Calculated properties

Calculations on BaCo(PO4)2 (C2/m) with r²SCAN+U shifted to the HSE06 gap yield a refractive index at 3° from [001] at a wavelength of 589 nm of 2.10, a refractive index n along [010] at λ = 589 nm of 2.24 and an index of refraction at 589 nm approximately perpendicular to the bc-plane of 2.63.

Calculations on SiICl2 (C2/m) with r²SCAN+rVV10 shifted to the HSE06 gap yield a refractive index at 36° from [001] at a wavelength of 589 nm of 1.75, a refractive index n along [010] at λ = 589 nm of 1.79 and an index of refraction at 589 nm along a principal axis tilted 17° from a of 1.99.

Calculations on TlBi2NpO8 (C2/m) with r²SCAN shifted to the HSE06 gap yield an index of refraction at 589 nm along a principal axis tilted 22° from a of 2.68, a refractive index at 24° from [001] at a wavelength of 589 nm of 3.06 and a refractive index n along [010] at λ = 589 nm of 3.81.

Calculations on HgCd2NpO6 (R3) with r²SCAN shifted to the HSE06 gap yield a n⊥c (λ = 589 nm) of 2.36 and a refractive index n in the crystallographic c direction at λ = 589 nm of 2.33.

With r²SCAN shifted to the HSE06 gap, we obtain for KScCr2O8 (P-3m1) a n⊥c (λ = 589 nm) of 2.06 and a refractive index n in the crystallographic c direction at λ = 589 nm of 2.07.

Calculations on K2RaU2O7 (I4/mmm) with r²SCAN+U shifted to the HSE06 gap yield a n⊥c (λ = 589 nm) of 1.93 and a refractive index n in the crystallographic c direction at λ = 589 nm of 1.98.

Calculations on K2NpBr6 (P-31m) with r²SCAN+rVV10 shifted to the HSE06 gap yield a n⊥c (λ = 589 nm) of 1.76 and a refractive index n in the crystallographic c direction at λ = 589 nm of 1.75.

Calculations on K2Mn(OH)6 (R-3) with r²SCAN+U shifted to the HSE06 gap yield a n⊥c (λ = 589 nm) of 1.77 and a refractive index n in the crystallographic c direction at λ = 589 nm of 1.81.

Calculations on SrZrGe2O7 (C2) with r²SCAN shifted to the HSE06 gap yield a refractive index at 14° from [001] at a wavelength of 589 nm of 1.80, a refractive index n along [010] at λ = 589 nm of 1.82 and an index of refraction at 589 nm along a principal axis tilted 24° from a of 1.84.

Calculations on C9H13NO10 (P-1) with r²SCAN+rVV10 shifted to the HSE06 gap yield an index of refraction at 589 nm along a principal axis tilted 20° from a of 1.47, a refractive index at 32° from [001] at a wavelength of 589 nm of 1.68 and a refractive index for 589 nm light polarised at an angle of 32° to the b-axis of 1.79.

With r²SCAN shifted to the HSE06 gap, we obtain for Cs2TiNb6O18 (P-3m1) a n⊥c (λ = 589 nm) of 2.20 and a refractive index n in the crystallographic c direction at λ = 589 nm of 2.18.

With r²SCAN shifted to the HSE06 gap, we obtain for La2TiNbN5 (Cmc2_1) a refractive index at 589 nm for light polarized along a of 3.60, a refractive index n along [010] at λ = 589 nm of 3.33 and a refractive index n in the crystallographic c direction at λ = 589 nm of 3.17.

With r²SCAN shifted to the HSE06 gap, we obtain for RuAsP (P2/m) a refractive index n along [010] at λ = 589 nm of 4.60, an index of refraction at 589 nm along a principal axis tilted 20° from a of 5.10 and a refractive index at 18° from [001] at a wavelength of 589 nm of 5.44.

With r²SCAN+U shifted to the HSE06 gap, we obtain for CaMgCo2F8 (Cmmm) a refractive index at 589 nm for light polarized along a of 1.47, a refractive index n along [010] at λ = 589 nm of 1.47 and a refractive index n in the crystallographic c direction at λ = 589 nm of 1.49.

With r²SCAN shifted to the HSE06 gap, we obtain for rhombohedral Cr2S3 (R-3) a n⊥c (λ = 589 nm) of 3.82 and a refractive index n in the crystallographic c direction at λ = 589 nm of 3.76.

With r²SCAN shifted to the HSE06 gap, we obtain for K2PbO3 (P63/mcm) a n⊥c (λ = 589 nm) of 2.15 and a refractive index n in the crystallographic c direction at λ = 589 nm of 2.08.

With r²SCAN shifted to the HSE06 gap, we obtain for Sm3FeAlS7 (P6_3) a n⊥c (λ = 589 nm) of 2.47 and a refractive index n in the crystallographic c direction at λ = 589 nm of 2.51.

With r²SCAN+rVV10 shifted to the HSE06 gap, we obtain for Ag2HgSnTe2S2 (C2) a refractive index n along [010] at λ = 589 nm of 3.01, a refractive index at 6° from [001] at a wavelength of 589 nm of 2.96 and an index of refraction at 589 nm approximately perpendicular to the bc-plane of 3.75.

Calculations on K3AgPb2O6 (C2/m) with r²SCAN shifted to the HSE06 gap yield a n(589 nm) nearly ⊥ ab of 2.09, a refractive index n along [010] at λ = 589 nm of 2.20 and an index of refraction at 589 nm along a principal axis tilted 3° from a of 2.21.

With r²SCAN+rVV10 shifted to the HSE06 gap, we obtain for Li2LaPuSe4 (P2/m) a refractive index n along [010] at λ = 589 nm of 2.87.

With r²SCAN+rVV10 shifted to the HSE06 gap, we obtain for Ag2CdSnS4 (Pc) a refractive index n along [010] at λ = 589 nm of 2.67, a refractive index at 29° from [001] at a wavelength of 589 nm of 2.69 and an index of refraction at 589 nm along a principal axis tilted 11° from a of 2.74.

Calculations on ordered CsCuSe0.5S0.5 (Amm2) with r²SCAN+rVV10 shifted to the HSE06 gap yield a refractive index at 589 nm for light polarized along a of 2.49, a refractive index n along [010] at λ = 589 nm of 1.90 and a refractive index n in the crystallographic c direction at λ = 589 nm of 2.13.

With r²SCAN shifted to the HSE06 gap, we obtain for Ba3WO6 (P2_1/c) a refractive index at 46° from [001] at a wavelength of 589 nm of 2.07, a refractive index n along [010] at λ = 589 nm of 2.09 and an index of refraction at 589 nm along a principal axis tilted 11° from a of 2.09.

With r²SCAN shifted to the HSE06 gap + SOC, we obtain for BiBeF5 (C2/c) a refractive index n along [010] at λ = 589 nm of 1.56, a refractive index at 31° from [001] at a wavelength of 589 nm of 1.57 and an index of refraction at 589 nm along a principal axis tilted 59° from a of 1.67.